DFT results

| compound | symmetry | functional | remark | result |
|---|---|---|---|---|
| tetragonal NaCu2SbS4 | I-42m | HSE06 | - | net moment 0.00 μB/formula unit |
| tetragonal Na3Li2Bi4 | I4/mmm | r2SCAN+rVV10 | - | net moment 0.00 μB/formula unit |
| tetragonal La2Rh4GeAs3 | P-4m2 | r2SCAN | - | net moment m per formula unit 0.69 μB |
| cubic Cs2RbYF6 | Fm-3m | r2SCAN | - | magnetic moment 0.00 μB per formula unit |
| NbSeS | P-3m1 | r2SCAN+rVV10 | - | total magnetic moment per formula unit 0.83 μB |
| Ru2AlO4 | Fd-3m | AM05 | another spin order may be lower | total spin moment 1.04 μB per formula unit |
| hexagonal UCo4B | P6/mmm | PBEsol | doubtful | total magnetic moment 0.81 μB/formula unit |
| tetragonal Sr2RhH2 | I4/mmm | PBEsol | - | total spin moment per formula unit 0.00 μB |
| monoclinic AgCoPdSn | Pm | r2SCAN+rVV10 | another spin order may be lower | magnetic moment per formula unit 1.75 μB |
| rhombohedral Co3Ge2 | R-3m | r2SCAN | - | total magnetic moment 0.00 μB per formula unit |
| monoclinic MnAl6C5 | P2/c | r2SCAN | - | magnetic moment 0.00 μB per formula unit |
| tetragonal Dy2MgPd2 | P4/mbm | r2SCAN | 4f moments left out | net moment m per formula unit 0.00 μB |
| K2UF6 | P-62m | r2SCAN+rVV10 | - | total magnetic moment 0.00 μB/formula unit |
| tetragonal AcAg2BS4 | I-42m | PBE | - | total spin moment 0.00 μB per formula unit |
| orthorhombic MoBr2Cl2 | Immm | r2SCAN+D4 | - | total spin moment 1.0 μB per formula unit |
| rhombohedral CoCu | R-3m | r2SCAN | other calculations of this phase find no net moment | total magnetic moment 1.76 μB per formula unit |